{"formula": "BaGdCl5", "sg": "C2/c, #15", "xc": "r2SCAN+U ΔSCF, scaled to measurement", "energy of the first 4f→5d absorption band of Ce³⁺ [eV]": 3.56, "photon energy of Ce(III) 5d-4f luminescence [eV]": 3.42}
{"formula": "La2Bi4O8BrCl", "sg": "I4/mmm, #139", "xc": "MACE-MPA-0 (machine-learned potential)", "enthalpy of formation [eV/atom]": -2.15}
{"formula": "Dy4Co3Ga16", "sg": "P4/mmm, #123", "xc": "DFT-r2SCAN", "number of electrons in occupied 5d states per Dy atom": 2.5, "occupied Dy 5d band centre relative to EF [eV]": -2.95, "number of electrons in occupied 3d states per Co atom": 8.0, "occupied Co 3d band centre relative to EF [eV]": -1.71, "number of electrons in occupied 4s states per Ga atom": 1.0, "occupied Ga 4s band centre relative to EF [eV]": -6.57}
{"formula": "ScCoPtAl", "sg": "F-43m, #216", "xc": "r2SCAN + spin-orbit coupling", "anisotropy constant K [MJ/m³]": -3.49, "magnetocrystalline anisotropy energy [meV per magnetic atom]": -1.3}
{"formula": "CaMnIrGe2(100) surface", "sg": "I-4m2, #119", "case": "6.0 Å film", "xc": "DFT-r2SCAN", "γ_surf [J/m^2]": 1.37}
{"formula": "NbCoGe", "sg": "P63mc, #186", "xc": "MACE-MPA-0 (machine-learned potential)", "elastic stiffness constant C44 [GPa]": 89.11, "Poisson's ratio (Voigt–Reuss–Hill average)": 0.340, "longitudinal wave velocity of the polycrystalline aggregate [km s⁻¹]": 6.016, "polycrystalline shear wave velocity [km s⁻¹]": 2.963, "Debye temperature from elastic constants [K]": 405.0}
{"formula": "Mg2Pt9Ga", "sg": "P4/mmm, #123", "xc": "TPSS", "electronic DOS in a window of about ±0.4 eV centered on the Fermi energy [states/eV per atom]": 0.714}
{"formula": "Ca11MgGa8Al3Si12AsN36", "sg": "P1, #1", "xc": "DFT-r2SCAN", "mean atomic volume [Å^3/atom]": 11.9}
{"formula": "interface of GaP1−xSbx (x = 0.75) with InxAl1−xP (x = 0.875), pseudomorphic on InP(110)", "xc": "HSE06 + spin-orbit coupling", "conduction band step from GaP0.25Sb0.75 to In0.875Al0.125P [eV]": -0.350, "valence band step from In0.875Al0.125P to GaP0.25Sb0.75 [eV]": 1.03, "calculated band gap Eg of GaP0.25Sb0.75 [eV]": 0.861, "calculated band gap Eg of In0.875Al0.125P [eV]": 1.54}
{"formula": "CsGd(SO4)2", "sg": "R32, #155", "xc": "r2SCAN shifted to the HSE06 gap", "no(589 nm)": 1.54, "refractive index nc at 589 nm": 1.56}
{"formula": "Mn3V(PO4)4", "sg": "Pm", "xc": "r2SCAN+U", "magnetic moment [Bohr magnetons per atom]": 0.25}
{"formula": "La8As3PSe4", "sg": "R-3m, #166", "xc": "r2SCAN+rVV10", "reflectance at 450 nm [%]": 28, "reflectance at 550 nm [%]": 25, "reflectance at 633 nm [%]": 16, "reflectance at 650 nm [%]": 15}